DFT-r2SCAN run on InY3N2 (space group P63/mmc) finished: energy above hull = 49 meV/atom, cohesive energy = 5.53 eV/atom, states at Fermi level = 0.32 per eV per atom, unenhanced Sommerfeld coefficient = 4.56 mJ/(mol K²), density = 5.98 g/cm³
DFT-r2SCAN run on Ni6RhPd (space group P4/mmm) finished: energy above hull = 22 meV/atom, cohesive energy = 4.67 eV/atom, states at Fermi level = 1.07 per eV per atom, unenhanced Sommerfeld coefficient = 20.08 mJ/(mol K²), density = 10 g/cm³
DFT-r2SCAN run on Cu3Pd12Nb (space group P4/mmm) finished: energy above hull = 41 meV/atom, cohesive energy = 4.38 eV/atom, states at Fermi level = 0.79 per eV per atom, unenhanced Sommerfeld coefficient = 29.9 mJ/(mol K²), density = 11.21 g/cm³
DFT-r2SCAN run on W3Nb6Ta (space group P21/m) finished: energy above hull = 30 meV/atom, cohesive energy = 7.06 eV/atom, states at Fermi level = 0.95 per eV per atom, unenhanced Sommerfeld coefficient = 22.3 mJ/(mol K²), density = 12.4 g/cm³, formation energy with spin-orbit coupling = -0.009 eV/atom
DFT-r2SCAN run on RaHg4F12 (space group Im-3m) finished: energy above hull = 37 meV/atom, cohesive energy = 2.68 eV/atom, states at Fermi level = 0.28 per eV per atom, unenhanced Sommerfeld coefficient = 11.4 mJ/(mol K²), density = 6.11 g/cm³, formation energy with spin-orbit coupling = -1.864 eV/atom
DFT-r2SCAN run on CaY2Ni4Al2 (space group C2/m) finished: energy above hull = 27 meV/atom, cohesive energy = 4.49 eV/atom, states at Fermi level = 0.60 per eV per atom, unenhanced Sommerfeld coefficient = 12.69 mJ/(mol K²), density = 5.12 g/cm³
DFT-r2SCAN run on AlCuLa2 (space group Imm2) finished: energy above hull = 46 meV/atom, cohesive energy = 4.10 eV/atom, states at Fermi level = 0.82 per eV per atom, unenhanced Sommerfeld coefficient = 7.72 mJ/(mol K²), density = 6.19 g/cm³
DFT-r2SCAN run on Y3GaN2 (space group P63/mmc) finished: energy above hull = 117 meV/atom, cohesive energy = 5.57 eV/atom, states at Fermi level = 0.33 per eV per atom, unenhanced Sommerfeld coefficient = 4.62 mJ/(mol K²), density = 5.59 g/cm³
DFT-r2SCAN run on Sc3Mo2Si3 (space group P63/mcm) finished: energy above hull = 21 meV/atom, cohesive energy = 5.37 eV/atom, states at Fermi level = 0.46 per eV per atom, unenhanced Sommerfeld coefficient = 8.56 mJ/(mol K²), density = 5.07 g/cm³
DFT-r2SCAN run on Ca3Zn6Sn5 (space group Pmmn) finished: energy above hull = 66 meV/atom, cohesive energy = 2.57 eV/atom, states at Fermi level = 0.29 per eV per atom, unenhanced Sommerfeld coefficient = 9.7 mJ/(mol K²), density = 5.82 g/cm³, formation energy with spin-orbit coupling = -0.331 eV/atom
DFT-r2SCAN run on AlLa3Ge3 (space group Imm2) finished: energy above hull = 35 meV/atom, cohesive energy = 4.71 eV/atom, states at Fermi level = 0.46 per eV per atom, unenhanced Sommerfeld coefficient = 7.63 mJ/(mol K²), density = 6.10 g/cm³
DFT-r2SCAN run on BiIn3Au4Sr2 (space group P-4m2) finished: energy above hull = 77 meV/atom, cohesive energy = 3.25 eV/atom, states at Fermi level = 0.45 per eV per atom, unenhanced Sommerfeld coefficient = 10.6 mJ/(mol K²), density = 9.71 g/cm³, formation energy with spin-orbit coupling = -0.567 eV/atom
DFT-r2SCAN run on CoPrSb2 (space group P4/nmm) finished: energy above hull = 88 meV/atom, states at Fermi level = 0.39 per eV per atom, unenhanced Sommerfeld coefficient = 3.64 mJ/(mol K²), density = 7.64 g/cm³, net moment without 4f moments = 0.00 μB per formula unit, formation energy with spin-orbit coupling = -0.680 eV/atom
DFT-r2SCAN run on AlZnNiHf (space group F-43m) finished: energy above hull = 96 meV/atom, cohesive energy = 4.45 eV/atom, states at Fermi level = 0.34 per eV per atom, unenhanced Sommerfeld coefficient = 3.16 mJ/(mol K²), density = 9.30 g/cm³, formation energy with spin-orbit coupling = -0.434 eV/atom
DFT-r2SCAN run on BiPd2BaAs (space group P21/m) finished: energy above hull = 8 meV/atom, cohesive energy = 3.85 eV/atom, states at Fermi level = 0.50 per eV per atom, unenhanced Sommerfeld coefficient = 5.95 mJ/(mol K²), density = 8.80 g/cm³, formation energy with spin-orbit coupling = -0.747 eV/atom
DFT-r2SCAN run on Al3Fe14Dy2 (space group R-3m) finished: energy above hull = 86 meV/atom, states at Fermi level = 0.85 per eV per atom, unenhanced Sommerfeld coefficient = 38.0 mJ/(mol K²), density = 7.37 g/cm³, net moment without 4f moments = 34.02 μB per formula unit
r2SCAN+rVV10 run on 1T-MoS2 (space group P-3m1) finished: energy above hull = 293 meV/atom, cohesive energy = 4.75 eV/atom, states at Fermi level = 0.36 per eV per atom, unenhanced Sommerfeld coefficient = 2.58 mJ/(mol K²), density = 4.96 g/cm³; vs measured: MoS2 (hexagonal, P63/mmc): density = 5060 kg/m³ (298 K); MoS2 (molybdenite-2H, P63/mmc): cohesive energy = 1488.1 kJ/mol (298 K, enthalpy of atomisation from thermochemical data)
DFT-r2SCAN run on TiGeSi (space group Fdd2) finished: energy above hull = 97 meV/atom, cohesive energy = 4.84 eV/atom, states at Fermi level = 0.36 per eV per atom, unenhanced Sommerfeld coefficient = 2.55 mJ/(mol K²), density = 5.53 g/cm³
DFT-r2SCAN run on Fe3CoNi2 (space group Cmmm) finished: energy above hull = 78 meV/atom, cohesive energy = 4.74 eV/atom, states at Fermi level = 0.70 per eV per atom, unenhanced Sommerfeld coefficient = 9.90 mJ/(mol K²), density = 8.37 g/cm³
DFT-r2SCAN run on La2Pt4AgGa3 (space group P-4m2) finished: energy above hull = 33 meV/atom, cohesive energy = 5.15 eV/atom, states at Fermi level = 0.39 per eV per atom, unenhanced Sommerfeld coefficient = 9.1 mJ/(mol K²), density = 11.57 g/cm³, formation energy with spin-orbit coupling = -0.932 eV/atom
DFT-r2SCAN run on Zn2Ir2Th (space group P4/mmm) finished: energy above hull = 0.0 meV/atom, cohesive energy = 5.28 eV/atom, states at Fermi level = 0.38 per eV per atom, unenhanced Sommerfeld coefficient = 4.50 mJ/(mol K²), density = 13.45 g/cm³, formation energy with spin-orbit coupling = -0.649 eV/atom
DFT-r2SCAN run on Ta2Ni3Pt4 (space group C2/m) finished: energy above hull = 52 meV/atom, cohesive energy = 6.41 eV/atom, states at Fermi level = 0.60 per eV per atom, unenhanced Sommerfeld coefficient = 12.78 mJ/(mol K²), density = 17.29 g/cm³, formation energy with spin-orbit coupling = -0.567 eV/atom
DFT-r2SCAN run on NiCo2Sb6 (space group P-31m) finished: energy above hull = 107 meV/atom, cohesive energy = 3.32 eV/atom, states at Fermi level = 0.48 per eV per atom, unenhanced Sommerfeld coefficient = 10.08 mJ/(mol K²), density = 8.05 g/cm³, formation energy with spin-orbit coupling = -0.052 eV/atom
DFT-r2SCAN run on Ga2CuIr2NiTi2 (space group P-4m2) finished: energy above hull = 58 meV/atom, cohesive energy = 5.36 eV/atom, states at Fermi level = 0.43 per eV per atom, unenhanced Sommerfeld coefficient = 8.16 mJ/(mol K²), density = 11.18 g/cm³, formation energy with spin-orbit coupling = -0.620 eV/atom